First-principles data

Calculations on CaPb2S3 [#71] with r2SCAN+rVV10 yield a distance to the convex hull of 15 meV/atom, a cohesive energy per atom of 4.20 eV/atom, a density of 6.04 g/cm^3 and a ΔH_f (incl. SOC) of -1.178 eV/atom.
With r2SCAN, we obtain for Ca2NH [#166] a calculated bandgap of 2.34 eV.
With r2SCAN, we obtain for AgGa2S4 [#111] a shortest Ga–S distance of 2.28 angstrom and a shortest Ag–S distance of 2.50 angstrom.
With r2SCAN with HSE06 band edges, we obtain for a Pr_Ba center in BaSi7N10 [#7] (remark: 4f levels left out) a transition level ε(3−/2−) measured from the VBM of 4.81 eV and a transition level ε(3−/2−) measured down from the CBM of 0.46 eV.
Calculations on Cu5InP [#123] with r2SCAN yield a density of 8.044 g/cm^3, an average nearest-neighbor distance of 2.440 angstrom, a lattice parameter a of 3.896 angstrom, a c-axis length of 6.306 angstrom and an average Cu-site bond length (first coordination sphere) of 2.563 angstrom.
With PET-OMat-S (machine-learned potential), we obtain for Y2Mn3CoGe4 [#115] an enthalpy of formation of -0.53 eV/atom.
Calculations on GaGeTe on WSi2N4 with r2SCAN+rVV10 yield a binding energy E_b of 16.81 meV Å⁻², a van der Waals gap of 3.627 angstrom and an interface dipole Δ of 0.107 eV.
Calculations on Sr2BaBN3 [P4/mmm] with MACE-MPA-0 (machine-learned potential) (remark: without LO-TO splitting) yield a highest-frequency Γ mode without LO–TO splitting of 1618 cm⁻¹.
Calculations on TaNb2C3 [#193] with r2SCAN yield a bulk modulus K of 320 GPa.
With r2SCAN, we obtain for Sc4Mg5Pd2 [P2/m] (remark: metallic, and in good metals electrons carry most of the heat) a Pugh's ratio B/G of 2.38, a speed of longitudinal sound waves of 4.85 km s⁻¹, a transverse speed of sound of 2.52 km s⁻¹, a Debye sound velocity v_D of 2.82 km s⁻¹, a characteristic Debye temperature Θ of 299 K and a minimum lattice thermal conductivity of 0.70 W m-1 K-1.
With DD-RSH-CAM, we obtain for AgZnAsO4 [#82] a calculated smallest valence-to-conduction band gap at the same k-point of 5.523 eV.
Calculations on Cs2K2BeAs2 [R-3m] with r2SCAN+rVV10 yield an enthalpy of formation of -0.54 eV/atom.